DFT results

With DFT-PBEsol, we obtain for Sr4AsBiO [I4mm] (on the lattice of Sr4SbBiO) a wavenumber of the lowest-lying optical phonon at the Brillouin zone centre (negative if imaginary) of 57.22 cm-1. Calculations on Ba3OS2 [P-3m1] (+1.6% [1-100] uniaxial strain) with MACE-MPA-0 (machine-learned potential) yield a wavenumber of the lowest-lying optical phonon at the Brillouin zone centre (negative if imaginary) of -31.78 cm-1. With DFT-r2SCAN, we obtain for CaPdH2 [R-3m] a wavenumber of the lowest-lying optical phonon at the Brillouin zone centre (negative if imaginary) of 124.7 cm-1. Calculations on Be6ZnS2Se5 [R3m] with DFT-PBEsol yield a wavenumber of the lowest-lying optical phonon at the Brillouin zone centre (negative if imaginary) of 43.63 cm-1. With SevenNet-0 (machine-learned potential), we obtain for Hf4AgCu [P4/mmm] a wavenumber of the lowest-lying optical phonon at the Brillouin zone centre (negative if imaginary) of 44.85 cm-1. Calculations on VCu2 [Immm] with DFT-PBEsol yield a wavenumber of the lowest-lying optical phonon at the Brillouin zone centre (negative if imaginary) of 131.8 cm-1. With rVV10, we obtain for Nb4Se3S5 [P3m1] a wavenumber of the lowest-lying optical phonon at the Brillouin zone centre (negative if imaginary) of 108.8 cm-1. Calculations on TiSi2 [P6422] with DFT-PBEsol yield a wavenumber of the lowest-lying optical phonon at the Brillouin zone centre (negative if imaginary) of 143.2 cm-1. Calculations on PtPd3Ag2 [P21/m] with DFT-PBEsol yield a wavenumber of the lowest-lying optical phonon at the Brillouin zone centre (negative if imaginary) of 59.05 cm-1. Calculations on As3SbSe2Te4 [R3m] with rVV10 yield a wavenumber of the lowest-lying optical phonon at the Brillouin zone centre (negative if imaginary) of -52.93 cm-1. Calculations on Cd2GeSiAs4 [I-4] (at 6 gigapascals) with DFT-PBEsol yield a wavenumber of the lowest-lying optical phonon at the Brillouin zone centre (negative if imaginary) of 25.06 cm-1. With DFT-PBEsol, we obtain for PbCdSn2Te4 [P2/m] a wavenumber of the lowest-lying optical phonon at the Brillouin zone centre (negative if imaginary) of 26.19 cm-1.